Computed values

Within DFT (r2SCAN), BaCu2SiS4 (I222) (remark: has imaginary modes) is found to have a lowest phonon frequency ω_min (imaginary shown as negative) of -32 cm-1, a phonon cutoff frequency of 526 cm-1 and an ωLO,max at Γ of 526 cm-1.
The (110) surface plane of MoCo2Al (Fm-3m) (t_film = 8.2 Å) was studied in PET-OMat-S (machine-learned potential), where its specific surface energy equals 1.95 J m⁻².
Within DFT (r2SCAN), NiAs-type PtSn (P63/mmc) is found to have a perceptual lightness L* of 80, a colour parameter a* of 3, a b* of -1 and a C* value in CIELAB color space of 3.
Within r2SCAN+rVV10, orthorhombic Cd2GeAs4(100)/trigonal SrMg2As2(0001) is found to have a work of interfacial separation of 0.711 J m⁻², a shortest interfacial contact distance of 2.61 angstrom and an interface dipole of 1.47 eV.